Q: What does RPBE give for a (111) slab of L12 trinickel aluminide (slab: large)?
A: The RPBE ΔE_ads(*O) is -0.06 eV.

Q: What does RPBE give for the (10-14) surface of Y2SiTe (R-3m)?
A: The RPBE ΔE_ads(*O) is -1.25 eV, the DFT-RPBE CH3 adsorption energy is 0.90 eV and the ΔE_O* − ΔE_CH3* from RPBE is -2.15 eV.